First-principles data

[r²SCAN+U+rVV10] C4H8N2NiO6 (P21/c): valence-band density-of-states effective mass = 13 m_0, effective density of states at the valence band edge at 300 K = 1.2e+21 cm⁻³, VB1–VB2 splitting in the spin channel of the VBM = 0.21 eV
[r²SCAN+rVV10] InLuBr6 (C2, monoclinic): valence-band density-of-states effective mass = 2.7 m_0, effective density of states at the valence band edge at 300 K = 1.1e+20 cm⁻³, E(VB) − E(VB−1) = 0.08 eV
[r²SCAN+rVV10] TlHg2InBr4 (P1): valence-band density-of-states effective mass = 1.3 m_0, effective density of states at the valence band edge at 300 K = 3.5e+19 cm⁻³, E(VB) − E(VB−1) = 1.09 eV
[r²SCAN+rVV10] InCrS3 (Cmc21): valence-band density-of-states effective mass = 1.1 m_0, effective density of states at the valence band edge at 300 K = 2.8e+19 cm⁻³, VB1–VB2 splitting in the spin channel of the VBM = 0.27 eV